DFT results

monoclinic SnZr4Te5 in C2/m | r²SCAN+rVV10 | real permittivity ε′ at 633 nm 4.9 | imaginary part of the dielectric function at 633 nm 12
a-Ta0.4Si0.39Hf0.21Ox | r²SCAN+rVV10 (remark: a learned potential made the glass) | mass density 5.62 g/cm3